DFT results

crystal, space group, functional, result
RbCu2SnF8, "P-1, #2", r2SCAN+U, per-atom electron population of the occupied Sn(5p) states 0.7; mean energy of the filled tin 5p states measured from the Fermi level -7.53 eV; per-atom electron population of the occupied F(2p) states 5.7; mean energy of the filled fluorine 2p states measured from the Fermi level -5.74 eV
SrAcCoO4, Ama2, r2SCAN+U, DOS at the Fermi level 0.11 per eV per atom